Simulation summary

With r2SCAN, we obtain for Ba3ZnGa2 [Cmmm] a shear modulus of 15.9 GPa, a Young's modulus of 39.4 GPa, a Poisson ratio of 0.24, a density of 5.04 g/cm³, a hydrostatic bulk modulus of 25.1 GPa and a universal anisotropy index of 0.90.
Calculations on orthorhombic SrYGa3 intermetallic [Cmcm] with r2SCAN yield a shear modulus of 38.8 GPa, a Young's modulus of 95.2 GPa, a Poisson ratio of 0.23, a density of 5.18 g/cm³, a hydrostatic bulk modulus of 57.7 GPa and a universal anisotropy index of 0.15.
Calculations on LaMg15 [P-6m2] with r2SCAN yield a shear modulus of 12.2 GPa, a Young's modulus of 32.9 GPa, a Poisson ratio of 0.35, a density of 2.17 g/cm³ and a hydrostatic bulk modulus of 36.5 GPa.
With r2SCAN, we obtain for trigonal copper indium sulfide [P3m1] a shear modulus of 21.3 GPa, a Young's modulus of 57.7 GPa, a Poisson ratio of 0.36, a density of 4.73 g/cm³, a hydrostatic bulk modulus of 67.6 GPa and a universal anisotropy index of 0.97. Measurements on CuInS2 (chalcopyrite, I-42d) find a density of 4.75 g/cm³ and a bulk modulus of 71.1 GPa.